When La3Zn2In (P4/mmm) is calculated with DFT (r2SCAN), the C_abs/V of a small sphere in water (400–700 nm) is 18 μm²/μm³ and the C_abs/V of a small sphere in water (700–1350 nm) is 4.7 μm²/μm³.